Q: What does HSE06 give for TiGe2 (space group I4/mmm) (on the lattice of WGe2)?
A: The density of states N(E) averaged over approximately E_F ± 0.2 eV is 0.639 states/eV per atom and the ⟨v_F⟩ is 5.922 10⁵ m/s.

Q: What does r²SCAN give for La₆Au₂In (space group Immm)?
A: The La-5d N(E_F) per eV per La atom is 1.31, the La-4f N(E_F) per eV per La atom is 0.14, the Au-5d N(E_F) per eV per Au atom is 0.093, the In-5s N(E_F) per eV per In atom is 0.033 and the In-5p N(E_F) per eV per In atom is 0.54.

Q: What does r²SCAN give for monoclinic NdAl₃(BO₃)₄ (space group C2/c) (evaluated at temperature T = 300 K)?
A: The cutoff frequency for 50% of the phonon heat transport is 99 cm-1 and the cutoff frequency for 90% of the phonon heat transport is 288 cm-1.

Q: What does r2SCAN with HSE06 band edges give for H in an interstitial position in Cu₂CdSiTeSe₃ (space group Cm) (in the growth limit that most favours this defect)?
A: The formation energy ΔE_f with the Fermi level at the center of the bandgap is 1.72 eV.

Task: estimate the r²SCAN result for Cu₃F₈ (space group P2₁/c).
Answer: total magnetic moment per atom 0.27 μB/atom

Task: estimate the r²SCAN result for PdZn₂ (space group C2/c).
Answer: electric field gradient V_zz at Pd 1.20 ×10²¹ V/m², EFG asymmetry parameter η at the Pd site 0.38, absolute value of the nuclear quadrupole coupling constant of palladium 19.1 MHz, highest ν_NQR(Pd) 5.57 MHz, electric field gradient V_zz at Zn 3.65 ×10²¹ V/m² and EFG asymmetry parameter η at the Zn site 0.96

Task: estimate the r2SCAN+U result for MgNiO3 (space group R-3) (at 300 K).
Answer: phonon thermal conductivity (κ_ph) 25 W/mK, κ_L (isotopically pure) 26 W/mK, lattice thermal conductivity including grain-boundary scattering (100 nm grains) 14 W/mK, lattice thermal diffusivity (D_lat) 8.2 mm²/s, isochoric heat capacity Cv 3.08 MJ/(m³ K) and anharmonic linewidth/frequency (heat-capacity-weighted, %) 0.71

Task: estimate the r²SCAN result for RuSiP₃O₁₁ (space group R-3c).
Answer: density of states effective mass for electrons 15 mₑ, effective density of states at the conduction band edge at room temperature 1.4e+21 per cm³, energy separation to the next conduction band of the same spin 0.00 eV, hole effective mass 11 mₑ, hole DOS mass m_dh 9.8 mₑ and effective density of states in the valence band at room temperature 7.7e+20 per cm³

Task: estimate the r²SCAN result for Mn8Si2B3 (space group Pmmn).
Answer: density of electronic states at ε_F 0.37 per eV per atom

Task: estimate the r2SCAN + spin-orbit coupling result for Sr₂P₂TeO₉ (space group P-1).
Answer: hole-band spin splitting 0.00 meV, valence-band spin-splitting constant 0.00 eV Å, conduction-band spin splitting 0.00 meV and spin-splitting coefficient α_CB 0.00 eV Å

Q: What does HSE06 give for Ti₂TaSi₂ (space group P4/mbm)?
A: The calculated band-gap energy is 0.00 eV.

Task: estimate the r²SCAN result for Ba3YRhO6 (space group R-3c).
Answer: bulk modulus divided by modulus of rigidity 2.01, longitudinal wave velocity 5.26 km s⁻¹, v_t 2.88 km s⁻¹, average sound velocity 3.21 km s⁻¹, Debye characteristic temperature 379 K and κ_L,min 0.96 W/mK